Computed values

C<sub>15</sub>H<sub>13</sub>ClN<sub>4</sub>O in P-1, No. 2; r2SCAN+rVV10; field gradient Vzz (O): 12.3 ×10²¹ V/m²; field gradient's asymmetry (O): 0.72; quadrupole coupling size (O): 7.60 MHz; highest NQR line (O): 2.11 MHz; field gradient Vzz (Cl): 34.5 ×10²¹ V/m²; field gradient's asymmetry (Cl): 0.09
PtSr<sub>8</sub>Si<sub>2</sub>O<sub>14</sub> in C2, No. 5, n-type carriers; HSE06 + SOC; highest power factor over relaxation time (300 K): 10 ×10¹⁰ W/(m K² s); highest power factor over relaxation time (600 K): 12 ×10¹⁰ W/(m K² s); highest power factor over relaxation time (900 K): 11 ×10¹⁰ W/(m K² s)
ScSbSe<sub>3</sub> in Pnma, No. 62; HSE06 hybrid DFT; formation energy: -1.11 eV/atom
Hf5Si3 in P63/mcm, Si 2p core level, reference: silicon, in space group 227; r2SCAN meta-GGA; binding energy from the Fermi level: 98.37 eV; binding energy shift: -0.42 eV; initial state part of the shift: -0.18 eV; screening part of the shift: -0.25 eV